CsHg2InTe4 in #23 by TM => volume of the conventional unit cell (16 atoms) 622.5 Å³
SrEu2Cl6 in #71 by DFT-r2SCAN => volume of the conventional unit cell 506.3 Å³, number of atoms in the cell 18, volume per atom 28.13 Å³
iridium dioxide in #136 by DFT-r2SCAN => volume of the conventional unit cell (Z = 2) 63.72 Å³
LaTi7O12 in Im-3 by MACE-MPA-0 (machine-learned potential) => volume of the conventional unit cell (40 atoms) 446.0 Å³
GaB3P4 in Cm by DFT-r2SCAN => volume of the conventional unit cell (16 atoms) 217.3 Å³
Hf2Zr2GeSi in C2 by DFT-PBEsol => volume of the conventional unit cell (12 atoms) 225.8 Å³
Ag2HgSnTe4 in #82 by r2SCANh => volume of the conventional unit cell 541.9 Å³, number of formula units Z 2
Y2ZnAl in Fm-3m by DFT-PBEsol => volume of the conventional unit cell 358.5 Å³, number of atoms in the cell 16
CuGaCl4 in #82 by DFT-PBEsol => volume of the conventional unit cell 302.1 Å³, number of atoms in the cell 12
LaYMo2N6 in #38 by DFT-PBEsol => volume of the conventional unit cell 280.9 Å³, number of atoms in the cell 20
Ti3Al2N2 in #166 by r2SCAN+rVV10 => volume of the conventional unit cell (hexagonal axes) 260.6 Å³, number of formula units Z 3
Na2SrCl4 in #55 by r2SCAN+rVV10 => volume of the conventional unit cell 363.9 Å³, number of atoms in the cell 14, volume per atom 25.99 Å³
Ca4Zn3Sn in #166 by DFT-r2SCAN => volume of the conventional unit cell (hexagonal axes, 24 atoms) 610.4 Å³
InAl3PSb3 in #25 by DFT-r2SCAN => volume of the conventional unit cell 226.0 Å³, number of formula units Z 1
SrMg5 in #191 by vdW-DF3-opt2 => volume of the conventional unit cell 164.8 Å³, number of formula units Z 1, volume per atom 27.47 Å³
NbRu2In in #225 by rev-vdW-DF2 => volume of the conventional unit cell 259.4 Å³, number of formula units Z 4